When Mg3BaSi2 (space group No. 12) is calculated with r2SCAN, the plasma frequency ω_p is 2.28 eV, the r.m.s. Fermi speed is 3.82 ×10⁵ m/s, the product of resistivity and mean free path is 39.0 ×10⁻¹⁶ Ω m², the lowest plasma frequency ω_p is 1.32 eV, the maximum Drude plasma frequency is 2.68 eV and the ρλ product along the best axis is 29.3 ×10⁻¹⁶ Ω m².
When InAuPdY (space group No. 216) is calculated with r2SCAN, the B_0 is 107 GPa.
We ran HSE06 on MnK2Si4O10 (space group No. 2) and found that its computed E_g is 4.16 eV.
We ran r²SCAN+rVV10 on AlIn2As3 (space group No. 119) (300 K) and found that its lattice thermal conductivity along the a axis within a single 100 nm grain is 7.5 W/mK, its lattice thermal conductivity along the b axis within a single 100 nm grain is 7.5 W/mK and its lattice thermal conductivity along the c axis within a single 100 nm grain is 3.9 W/mK.
We ran r²SCAN with HSE06 band edges on chlorine on the oxygen site in orthorhombic CaGe2O5 (4g position, fractional coordinates 0.16, 0.06, 0, growth environment where the defect forms most readily) (remark: further charges may be stable) and found that its E_form at the VBM (q = -1) is 10.02 eV.
When Y3CeCs4Se8 (space group No. 166) is calculated with r²SCAN+rVV10, the heat of formation is -2.04 eV atom⁻¹.
We ran HSE06 + spin-orbit coupling on holes in AgLaOTe (space group No. 129) and found that its Seebeck coefficient α for a doping density of 1e+18/cm³ at room temperature is 406 μV/K, its Seebeck coefficient α for a doping density of 1e+19/cm³ at room temperature is 218 μV/K, its Seebeck coefficient α for a doping density of 1e+20/cm³ at room temperature is 86 μV/K and its Seebeck coefficient α for a doping density of 1e+21/cm³ at room temperature is 33 μV/K.
We ran r²SCAN+rVV10 with HSE06 band edges on magnesium titanate (01-12) (R-3) on top of disilicon dinitride oxide (110) (Cmc2_1) and found that its valence-band edge of MgTiO3 above that of Si2N2O is -0.87 eV and its conduction-band edge of MgTiO3 above that of Si2N2O is -2.25 eV.
We ran r²SCAN+rVV10 on barium trifluoromethanesulfonate (space group No. 15) and found that its average Bader volume per Ba atom is 23.9 Å^3, its average Bader volume per C atom is 3.2 Å^3, its average Bader volume per S atom is 4.7 Å^3, its average Bader volume per O atom is 15.7 Å^3 and its average Bader volume per F atom is 15.4 Å^3.
When ZrLa2CaO6 (space group No. 146) (300 K) is calculated with r2SCAN, the phonon frequency below which 50% of the heat is carried for a grain size of 100 nm is 58 1/cm and the phonon frequency below which 90% of the heat is carried for a grain size of 100 nm is 177 1/cm.
We ran r²SCAN+rVV10 on potassium hexachlorotantalate(IV) (space group No. 225) and found that its nearest-neighbour bond length d(Ta–Cl) is 2.40 angstrom and its nearest-neighbour bond length d(K–Cl) is 3.46 angstrom.
When La2NiGeO6 (space group P21/c) is calculated with r²SCAN+U shifted to the HSE06 gap, the long-wavelength refractive index is 2.08, the high-frequency relative permittivity is 4.31, the refractive index at 589 nm is 2.11, the long-wavelength birefringence is 0.028, the birefringence at 589 nm is 0.029 and the constringence is 41.